First-principles data

## Si: the Si(001) surface with 1 Cl and 2 Ge added, structure 26aa5b
PBEsol results
energy relative to the starting structure: -1.03 eV

## HfO2: monoclinic HfO2 with 1 F and 2 H added, and 1 O removed, in charge state +1, structure 9ef34f
PBEsol results
energy relative to the starting structure: -0.38 eV

## Ge: germanium with 1 B, 1 Sn and 2 H added, and 3 Ge removed, in charge state −1, structure 364c63
PBEsol results
energy relative to the starting structure: -1.52 eV

## In2O3: In2O3 with 1 F and 2 H added, structure 0c3bb5
PBEsol results
energy relative to the starting structure: -0.01 eV

## Al2O3: α-Al2O3 with 1 C and 1 N added, and 1 Al and 2 O removed, structure ac2a6a
PBEsol results
energy relative to the starting structure: -1.16 eV

## SiO2: α-quartz with 1 B, 2 O and 1 H added, structure 09a684
PBEsol results
energy relative to the starting structure: -13.10 eV